When Rb2NaNiF6 [Fm-3m] is calculated with DFT-PBEsol, the total magnetic moment is 1.0 μB per formula unit.
We ran DFT-r2SCAN on ScMgZr2 [P3m1] and found that its M<sub>tot</sub> per f.u. is 0.00 μB.
When LiInO2 [I41/amd] is calculated with DFT-HSE06, the magnetic moment is 0.00 μB per formula unit.
We ran DFT-HSE06 on O<sub>4</sub>TiV [I-4m2] and found that its net moment per formula unit is 1.00 μB.